Calculated properties

monoclinic Mg3SSeTe (Cm)
functional: r2SCAN
conventional cell volume: 326.6 Å³
number of formula units Z: 2
volume per atom: 27.22 Å³

rock salt zinc monoxide
functional: CHGNet 0.3.0 (machine-learned potential)
unit cell volume (8 atoms): 81.23 Å³
volume per atom: 10.15 Å³

Y$_2$NiZnSi$_2$ (Pmm2)
functional: PET-OMat-S (machine-learned potential)
unit-cell volume: 113.9 Å³
number of atoms in the cell: 6

Sn$_4$Se$_3$S (C2)
functional: SCAN+rVV10
unit-cell volume: 438.2 Å³
number of formula units Z: 2

K$_6$ZnSe$_4$ (P6$_3$mc)
functional: r2SCAN
volume of the unit cell (Z = 2): 710.6 Å³

NiTaF$_6$ (Fm-3m)
functional: r2SCAN+rVV10
unit cell volume: 508.0 Å³
number of formula units Z: 4
volume per atom: 15.88 Å³

In$_2$NiAu$_3$Sn$_3$ (P3m1)
functional: PBEsol
unit cell volume: 200.5 Å³
number of formula units Z: 1

La$_4$H$_{11}$F (Cm)
functional: r2SCAN
cell volume: 397.1 Å³
number of atoms in the cell: 32

W$_4$S$_4$TeSe$_3$ (Cm)
functional: PET-MAD-S 1.6+D3(BJ) (machine-learned potential)
conventional cell volume: 476.1 Å³
number of formula units Z: 2
volume per atom: 19.84 Å³

Mg$_6$AsP$_2$Br$_3$ (R32)
functional: PET-OMAD-S (machine-learned potential)
unit cell volume (hexagonal axes, 36 atoms): 887.9 Å³
volume per atom: 24.66 Å³

SrCaSn$_2$O$_6$ (P4/mmm)
functional: rigid-ion Morse (force field)
cell volume: 132.0 Å³
number of formula units Z: 1
volume per atom: 13.20 Å³

InGeSb (P6$_3$mc)
functional: r2SCAN
conventional cell volume (Z = 2): 159.5 Å³

Be3TeSe2 (P3m1)
functional: r2SCAN+rVV10
cell volume V: 112.9 Å³
number of atoms in the cell: 6

LaPt3Ge (Cmcm)
functional: r2SCAN
volume of the unit cell: 387.4 Å³
number of formula units Z: 4

La2NiGa10 (I4/mmm)
functional: r2SCAN
volume of the unit cell: 491.9 Å³
number of atoms in the cell: 26

LaCo$_2$AlO$_5$ (P6$_3$/mmc)
functional: r2SCAN+U
volume of the unit cell: 234.2 Å³
number of atoms in the cell: 18